{"formula": "Ho5SiS5", "sg": "Cm", "xc": "r2SCAN", "cell volume V [Å³]": 513.0, "number of formula units Z": 2}
{"formula": "Co4Ni2Al9", "sg": "R3, No. 146", "xc": "EAM (force field)", "unit cell volume (hexagonal axes) [Å³]": 700.3, "number of formula units Z": 3, "volume per atom [Å³]": 15.56}
{"formula": "MgVH6", "sg": "R-3m", "xc": "r2SCAN", "unit-cell volume (hexagonal axes, Z = 3) [Å³]": 174.1, "volume per atom [Å³]": 7.254}
{"formula": "Tl8SeS4Te3", "sg": "Cmm2, No. 35", "xc": "PET-OMat-S (machine-learned potential)", "unit cell volume [Å³]": 992.4, "number of formula units Z": 2}
{"formula": "Ba3Sr2Pd", "sg": "Immm, No. 71", "xc": "PET-OMat-S (machine-learned potential)", "conventional cell volume (Z = 2) [Å³]": 638.2}
{"formula": "dicobalt silicide", "sg": "P-62m, No. 189", "xc": "PBEsol", "unit cell volume (9 atoms) [Å³]": 97.88, "volume per atom [Å³]": 10.88}
{"formula": "MgCr3O7", "sg": "R-3, No. 148", "xc": "PBE+U", "cell volume (hexagonal axes, 66 atoms) [Å³]": 761.6}
{"formula": "zirconium chloride", "sg": "P2/c, No. 13", "xc": "HSE06+D3", "unit cell volume [Å³]": 268.5, "number of formula units Z": 2}
{"formula": "TlSc2AsS2", "sg": "P-3m1", "xc": "rev-vdW-DF2", "cell volume V (6 atoms) [Å³]": 132.9}
{"formula": "AlB2N3", "sg": "P-6m2, No. 187", "xc": "r2SCAN+rVV10", "unit-cell volume (12 atoms) [Å³]": 125.8}
{"formula": "La3YNi4", "sg": "Cm, No. 8", "xc": "MACE-MPA-0 (machine-learned potential)", "cell volume [Å³]": 355.6, "number of atoms in the cell": 16}
{"formula": "Lu2SeS", "sg": "P4/mmm", "xc": "PBE+D3(BJ)", "unit-cell volume [Å³]": 81.03, "number of atoms in the cell": 4}